Computed values

r²SCAN+SOC predicts that n-type conduction in bismuth copper sulfide Bi5CuS8 [C2] (remark: The undoped crystal's own electrons and holes change the coefficient by 10 μV/K or more up to 10¹⁹ per cm³ at 300 K, up to 10²⁰ at 600 K and up to 10²⁰ at 900 K, and the second set's often at heavier doping and lower temperature too. Those values hang on the overlap, and on giving electrons and holes the same relaxation time. r2SCAN can close a real gap. HSE06 gives these bands a gap of 0.32 eV) has a Seebeck coefficient at 600 K (doping 1e+18 per cm³) of -22 μV/K, a Seebeck coefficient at 600 K (doping 1e+19 per cm³) of -32 μV/K and a Seebeck coefficient at 600 K (doping 1e+20 per cm³) of -75 μV/K.

r²SCAN+SOC gives n-type conduction in rock-salt cesium fluoride [Fm-3m] a Seebeck coefficient at 600 K (doping 1e+18 per cm³) of -599 μV/K, a Seebeck coefficient at 600 K (doping 1e+19 per cm³) of -404 μV/K, a Seebeck coefficient at 600 K (doping 1e+20 per cm³) of -227 μV/K and a Seebeck coefficient at 600 K (doping 1e+21 per cm³) of -85 μV/K.

r²SCAN+SOC predicts that n-type conduction in SrYCuSe2S [Cmcm] has a Seebeck coefficient at 600 K (doping 1e+18 per cm³) of -522 μV/K, a Seebeck coefficient at 600 K (doping 1e+19 per cm³) of -326 μV/K, a Seebeck coefficient at 600 K (doping 1e+20 per cm³) of -146 μV/K and a Seebeck coefficient at 600 K (doping 1e+21 per cm³) of -43 μV/K.

HSE06+SOC predicts that electrons in BaSrAg2As2 [P-3m1] has a Seebeck coefficient at 600 K (doping 1e+18 per cm³) of -560 μV/K, a Seebeck coefficient at 600 K (doping 1e+19 per cm³) of -389 μV/K, a Seebeck coefficient at 600 K (doping 1e+20 per cm³) of -240 μV/K and a Seebeck coefficient at 600 K (doping 1e+21 per cm³) of -93 μV/K.

r²SCAN+SOC predicts that n-type conduction in WMoSeS3 [P3m1] (remark: The undoped crystal's own electrons and holes change the coefficient by 10 μV/K or more up to 10¹⁸ per cm³ at 900 K, and the second set's often at heavier doping and lower temperature too. Those values hang on the gap, and on giving electrons and holes the same relaxation time. r2SCAN usually makes a gap too narrow. HSE06 gives these bands a gap of 1.08 eV) has a Seebeck coefficient at 600 K (doping 1e+18 per cm³) of -551 μV/K, a Seebeck coefficient at 600 K (doping 1e+19 per cm³) of -355 μV/K, a Seebeck coefficient at 600 K (doping 1e+20 per cm³) of -169 μV/K and a Seebeck coefficient at 600 K (doping 1e+21 per cm³) of -97 μV/K.

HSE06+SOC gives electrons in LaSnF7 [P21/c] a Seebeck coefficient at 600 K (doping 1e+18 per cm³) of -563 μV/K, a Seebeck coefficient at 600 K (doping 1e+19 per cm³) of -366 μV/K and a Seebeck coefficient at 600 K (doping 1e+20 per cm³) of -180 μV/K.

r²SCAN+SOC gives electrons in Sb2Se3 [Fdd2] (remark: The undoped crystal's own electrons and holes change the coefficient by 10 μV/K or more up to 10¹⁹ per cm³ at 600 K and up to 10²⁰ at 900 K, and the second set's often at heavier doping and lower temperature too. Those values hang on the gap, and on giving electrons and holes the same relaxation time. r2SCAN usually makes a gap too narrow. HSE06 gives these bands a gap of 0.39 eV) a Seebeck coefficient at 600 K (doping 1e+18 per cm³) of -71 μV/K, a Seebeck coefficient at 600 K (doping 1e+19 per cm³) of -230 μV/K, a Seebeck coefficient at 600 K (doping 1e+20 per cm³) of -154 μV/K and a Seebeck coefficient at 600 K (doping 1e+21 per cm³) of -66 μV/K.

HSE06+SOC gives p-type carriers in strontium calcium oxide SrCa2O3 [P-3m1] a Seebeck coefficient at 600 K (doping 1e+18 per cm³) of 754 μV/K, a Seebeck coefficient at 600 K (doping 1e+19 per cm³) of 556 μV/K, a Seebeck coefficient at 600 K (doping 1e+20 per cm³) of 360 μV/K and a Seebeck coefficient at 600 K (doping 1e+21 per cm³) of 181 μV/K.

r²SCAN+SOC gives holes in Y2GeO5 [Pnma] a Seebeck coefficient at 600 K (doping 1e+18 per cm³) of 800 μV/K, a Seebeck coefficient at 600 K (doping 1e+19 per cm³) of 602 μV/K, a Seebeck coefficient at 600 K (doping 1e+20 per cm³) of 403 μV/K and a Seebeck coefficient at 600 K (doping 1e+21 per cm³) of 200 μV/K.

HSE06+SOC predicts that p-type carriers in zirconium tin oxide ZrSn2O6 [P-31m] has a Seebeck coefficient at 600 K (doping 1e+18 per cm³) of 819 μV/K, a Seebeck coefficient at 600 K (doping 1e+19 per cm³) of 620 μV/K, a Seebeck coefficient at 600 K (doping 1e+20 per cm³) of 423 μV/K and a Seebeck coefficient at 600 K (doping 1e+21 per cm³) of 230 μV/K.

HSE06+SOC predicts that p-type carriers in rubidium bismuth sulfide RbBiS2 [R-3m] has a Seebeck coefficient at 600 K (doping 1e+18 per cm³) of 824 μV/K, a Seebeck coefficient at 600 K (doping 1e+19 per cm³) of 625 μV/K, a Seebeck coefficient at 600 K (doping 1e+20 per cm³) of 427 μV/K and a Seebeck coefficient at 600 K (doping 1e+21 per cm³) of 228 μV/K.

r²SCAN+SOC gives p-type carriers in barium bismuth oxide Ba7Bi4O [C2/m] (remark: The undoped crystal's own electrons and holes change the coefficient by 10 μV/K or more up to 10¹⁸ per cm³ at 600 K and up to 10¹⁹ at 900 K, and the second set's often at heavier doping and lower temperature too. Those values, of which some even have their sign reversed, hang on the gap, and on giving electrons and holes the same relaxation time. r2SCAN usually makes a gap too narrow. HSE06 gives these bands a gap of 1.09 eV) a Seebeck coefficient at 600 K (doping 1e+18 per cm³) of 683 μV/K, a Seebeck coefficient at 600 K (doping 1e+19 per cm³) of 495 μV/K, a Seebeck coefficient at 600 K (doping 1e+20 per cm³) of 297 μV/K and a Seebeck coefficient at 600 K (doping 1e+21 per cm³) of 93 μV/K.